First-principles data

[r²SCAN] Au2Pd3Y2 [C2/m]: C11 = 177 GPa, C12 = 99.6 GPa, C13 = 83.9 GPa, C22 = 158 GPa, C23 = 109 GPa, C33 = 141 GPa